1. Hf₂Nb₂CrN₅ (R3m): DFT-PBEsol conventional cell volume (hexagonal axes) 312.2 Å³, number of atoms in the cell 30
2. A15 Mo3Si (Pm-3n): DFT-HSE06 conventional cell volume (Z = 2) 114.5 Å³, volume per atom 14.31 Å³
3. Y4MnN5 (C2/m): DFT-r2SCAN conventional cell volume 538.8 Å³, number of atoms in the cell 40
4. InAlSb2 (R3m): PET-OMAD-S (machine-learned potential) conventional cell volume (hexagonal axes, 24 atoms) 762.1 Å³